{"formula": "Ba2Ce3O8", "sg": "C2/m", "xc": "r2SCAN meta-GGA", "distance to the convex hull [meV atom⁻¹]": 89, "atomisation energy per atom [eV per atom]": 6.38, "calculated density [g/cc]": 5.48}
{"formula": "In2Se3", "sg": "Cc", "xc": "r2SCAN+rVV10", "elastic stiffness C44 [GPa]": 12.8, "elastic stiffness C55 [GPa]": 14.0, "elastic stiffness C66 [GPa]": 16.5, "elastic stiffness C15 [GPa]": 6.5, "elastic stiffness C25 [GPa]": -6.6, "elastic stiffness C35 [GPa]": -1.2}
{"formula": "La2Mo2O9", "sg": "P1", "xc": "r2SCAN meta-GGA", "bulk modulus B_0 [GPa]": 85}
{"formula": "zinc-blende BP", "sg": "F-43m", "xc": "DFT (PBEsol)", "high-frequency dielectric constant": 9.30, "experimental value": "electronic permittivity 8.2 (zinc-blende)"}
{"formula": "Cs3Sr2CaBr9", "sg": "P-3m1", "xc": "r2SCAN+rVV10", "atomic volume [Å³ per atom]": 39}
{"formula": "Pr5GeSi2", "sg": "I4/mcm", "xc": "DFT (PBEsol)", "calculated density [g/cc]": 6.60, "energy relative to the most stable decomposition products [meV atom⁻¹]": -11, "density of states at the Fermi level [per eV per atom]": 1.09}
{"formula": "ZrN", "sg": "P63/mmc", "xc": "r2SCAN meta-GGA", "calculated density [g/cc]": 7.12, "atomisation energy per atom [eV per atom]": 7.05, "density of states at the Fermi level [per eV per atom]": 0.198, "experimental value": "ZrN (Fm-3m): cohesive energy 335 kcal/mol, or 7.26 eV per atom; ZrN (fcc, Fm-3m): density 7.09 g/cm³"}
{"formula": "AuAlS2", "sg": "P42/m", "case": "(101)-oriented surface, 12.5 Å thick film", "xc": "r2SCAN meta-GGA", "mean nearest-neighbour distance [Å]": 2.255, "z_max − z_min of the slab's atomic positions [Å]": 12.02, "min. internuclear distance [Å]": 2.113}
{"formula": "low-temperature monoclinic Na2B12H12", "case": "electrons", "xc": "HSE06 with spin–orbit coupling", "Seebeck coefficient at 900 K and a carrier concentration of 1e+18 cm⁻³ [μV K⁻¹]": -562, "Seebeck coefficient at 900 K and a carrier concentration of 1e+19 cm⁻³ [μV K⁻¹]": -365, "Seebeck coefficient at 900 K and a carrier concentration of 1e+20 cm⁻³ [μV K⁻¹]": -179}
{"formula": "Cs2PbO3", "sg": "Cmcm", "xc": "HSE06+D3", "calculated E_g^dir [eV]": 3.09, "calculated density [g/cc]": 6.68, "energy relative to the most stable decomposition products [meV atom⁻¹]": -67}
{"formula": "ZnSiPBi", "sg": "I212121", "xc": "PET-OMat-S+D3(BJ) (machine-learned potential)", "formation energy per atom [eV per atom]": 0.1}
{"formula": "C13H8CuN7S", "sg": "P21/m", "xc": "r2SCAN+rVV10", "calculated E_g^dir [eV]": 0.49}
{"formula": "Ta3AsS3", "sg": "P63/m", "xc": "r2SCAN meta-GGA", "average net Bader charge per Ta atom [e]": 1.49, "average net Bader charge per As atom [e]": -1.28, "average net Bader charge per S atom [e]": -1.07}
{"formula": "KRe2O4F7", "sg": "P2/c", "xc": "r2SCAN+rVV10", "bulk-to-shear modulus ratio": 1.52, "longitudinal wave speed c_L [km s⁻¹]": 2.80, "v_t [km s⁻¹]": 1.66, "v_m [km s⁻¹]": 1.84, "θ_Debye [K]": 229, "minimum lattice contribution to the thermal conductivity [W/mK]": 0.59}
{"formula": "OsTe2", "sg": "Pnnm", "xc": "r2SCAN+rVV10", "net magnetization [μ_B/atom]": 0.0}
{"formula": "C2H7N3S2", "sg": "P-1", "xc": "rVV10", "remark": "doubtful: two programs disagree under rVV10", "direction-averaged hole mass m_h (harmonic mean) [mₑ]": 3.831}
{"formula": "Sr2GaVO6", "sg": "Fm-3m", "xc": "r2SCAN meta-GGA", "splitting of the top two valence bands [eV]": 0.00}
{"formula": "As6O13", "sg": "P21/m", "xc": "r2SCAN meta-GGA", "splitting of the top two valence bands [eV]": 0.00}
{"formula": "Ca3Al2Te6", "sg": "R3", "xc": "r2SCAN meta-GGA", "calculated bandgap [eV]": 1.2}
{"formula": "ZrAu6Zn5", "sg": "Cmmm", "xc": "r2SCAN meta-GGA", "CIE L*": 85, "a*": 1, "b*": -2, "metric chroma C*_ab": 2}
{"formula": "CrTiSe4", "sg": "P2/m", "xc": "r2SCAN+rVV10", "mean Cr Bader volume [Å³]": 10.2, "mean Ti Bader volume [Å³]": 9.4, "mean Se Bader volume [Å³]": 26.8}
{"formula": "Sr2AgAu3Al4", "sg": "P-4m2", "xc": "r2SCAN meta-GGA", "modulus of rigidity (G) [GPa]": 30.2, "E [GPa]": 80.5, "Poisson ratio (ν)": 0.33, "calculated density [g/cc]": 7.65, "bulk modulus of elasticity [GPa]": 79.0, "A^U": 0.53}
{"formula": "Na2Ca(SO4)2", "sg": "C2/c", "case": "holes", "xc": "HSE06 with spin–orbit coupling", "remark": "The holes are so heavy that they may hop rather than move in bands, which the calculation assumes", "Seebeck coefficient at 900 K and a carrier concentration of 1e+18 cm⁻³ [μV K⁻¹]": 848, "Seebeck coefficient at 900 K and a carrier concentration of 1e+19 cm⁻³ [μV K⁻¹]": 649, "Seebeck coefficient at 900 K and a carrier concentration of 1e+20 cm⁻³ [μV K⁻¹]": 451, "Seebeck coefficient at 900 K and a carrier concentration of 1e+21 cm⁻³ [μV K⁻¹]": 252}
{"formula": "In3Al3Sb2As4", "sg": "P3m1", "case": "at 1 GPa", "xc": "HSE06 hybrid DFT", "remark": "without LO-TO splitting", "highest optical phonon frequency at Γ [1/cm]": 378}